- GaPBr [R-3m]: r2SCAN+rVV10 principal component of the electric field gradient at the bromine site 47.7 ×10²¹ V/m², electric field gradient asymmetry η at the bromine nucleus 0.00, unsigned quadrupole coupling constant (QCC) of Br 356 MHz, highest ν<sub>NQR</sub>(Br) 178 MHz
- GaPd<sub>2</sub>As [#14]: DFT-r2SCAN principal component of the electric field gradient at the gallium site -4.46 ×10²¹ V/m², electric field gradient asymmetry η at the gallium nucleus 0.70, unsigned quadrupole coupling constant (QCC) of Ga 18.4 MHz, highest ν<sub>NQR</sub>(Ga) 9.95 MHz, principal component of the electric field gradient at the arsenic site -7.42 ×10²¹ V/m², electric field gradient asymmetry η at the arsenic nucleus 0.12
- rubidium hydroxide (RbOH) [#36]: DFT-r2SCAN principal component of the electric field gradient at the rubidium site 2.11 ×10²¹ V/m², electric field gradient asymmetry η at the rubidium nucleus 0.31, unsigned quadrupole coupling constant (QCC) of Rb 6.80 MHz, highest ν<sub>NQR</sub>(Rb) 3.45 MHz, principal component of the electric field gradient at the oxygen site 12.3 ×10²¹ V/m², electric field gradient asymmetry η at the oxygen nucleus 0.04
- AgIrSc<sub>2</sub>C [#123]: DFT-r2SCAN principal component of the electric field gradient at the carbon site -2.75 ×10²¹ V/m², electric field gradient asymmetry η at the carbon nucleus 0.00